Calculated properties

1. As4 Cd1 In4 S1 (space group No. 160): HSE06 + spin-orbit coupling undoped Seebeck coefficient (300 K) -450 μV/K, undoped Seebeck coefficient (600 K) -275 μV/K, undoped Seebeck coefficient (900 K) -205 μV/K
2. CmAs (space group No. 225): r2SCAN+rVV10 permittivity at 633 nm (ε1) 8.7, permittivity at 633 nm (ε2) 9.8
3. Ag3TaS3Te (space group R3m): PBEsol bulk modulus 27 GPa
4. B2 NiAl (space group Pm-3m), In substituting for Ni, 1 in 16: HSE06 density of states within about 0.4 eV of the Fermi level 0.276 states/eV per atom
5. Ge1 S2 Sc3 (space group No. 71): HSE12+SOC density of states within about 0.4 eV of the Fermi level 0.231 states/eV per atom
6. chalcopyrite CuGaSe2, Cu-on-Ga antisite: DD-RSH-CAM transition level above valence band (-1/-2) 1.58 eV, transition level below conduction band (-1/-2) 0.43 eV
7. Co2 Mn1 Si1(001) surface (space group No. 44): r²SCAN surface energy 2.05 J/m2
8. Cu2Ti3O8 (space group C2/m): HSE06, on the structure from r2SCAN+U, of the electrons alone, at long wavelengths birefringence 0.277, refractive index 2.246
9. Mn3FeS6 (space group R-3): r²SCAN site moments (Fe) -3.42 μB, site moments (S) -0.13 μB
10. Al1 Sb1, +0.75% shear strain between [110] and [001]: PET-OMAD-S (machine-learned potential) lowest optical phonon at the zone centre (negative if imaginary) 308.8 cm⁻¹
11. Fe3 Sb12 Zn1 (space group No. 148): r²SCAN nearest neighbours (Fe–Sb) 2.54 Å, nearest neighbours (Zn–Sb) 2.75 Å
12. Cr1 Ga1 O6 Sn1(101) surface (space group No. 102), O-terminated, with GaO beneath, from the bulk band edges: HSE06 surface ionization energy 7.46 eV
13. Be1 Hg1 Mg1 S3 (space group No. 156): PBEsol elastic Debye temperature 243.9 K
14. TaZrMo2P4 (space group Pmm2): PBEsol lowest optical phonon at the zone centre (negative if imaginary) 114.4 cm⁻¹, electron-phonon coupling constant λ 0.247, electrons' mean free path at 300 K 8.448 nm
15. Hf1 Mn2 (space group No. 166): r²SCAN calculated band gap with spin-orbit coupling 0.00 eV
16. Co2 Ru1 Zr8 (space group No. 12): r²SCAN electrons outside the atoms per formula unit 0.06